[r²SCAN+rVV10 with HSE06 band edges] Co(0001) on GeO2(110) (rutile structure): Schottky barrier height for electrons = 0.66 eV
[r²SCAN with hybrid band edges] amorphous Ta0.6Sc0.4O2.1/GaN interface (remark: a learned potential made the glass; this method failed a lab check: barrier for electrons): conduction band offset (Ta0.6Sc0.4O2.1 relative to GaN) = 1.726 eV
[r²SCAN+rVV10 with HSE06 band edges] Ru (0001)/BeO (11−20): Schottky barrier height for electrons = 5.32 eV
[r²SCAN+rVV10 with HSE06 band edges] P63/mmc C(0001) on R-3m RbDyS2(10-14) (remark: this method failed a lab check: a barrier's change between two metals on one substrate; 4f levels left out): Schottky barrier height for electrons = 2.57 eV, Schottky barrier height for holes = 0.57 eV
[r²SCAN with HSE06 band edges] YRh2 contact to AlN (10-10) (remark: this method failed its lab check): Schottky barrier height for electrons = 3.07 eV, Schottky barrier height for holes = 2.54 eV
[r²SCAN+rVV10 with HSE06 band edges] monolayer HfSe2 on HfTe2 (remark: this method failed a lab check: a barrier's change between two contacts, against spectra): Schottky barrier height for electrons = 0.251 eV, Schottky barrier height for holes = 0.885 eV
[r²SCAN with HSE06 band edges] CaAu5 contact to GaN (10-10) (remark: this method failed its lab check): Schottky barrier height for electrons = 0.76 eV, Schottky barrier height for holes = 2.40 eV
[r²SCAN+rVV10 with HSE06 band edges] Cmcm YGe3 (010) deposited on F-43m CdSe (100) (remark: this method failed a lab check: a barrier's change between two metals on one substrate): Schottky barrier height for electrons = -0.172 eV, Schottky barrier height for holes = 1.56 eV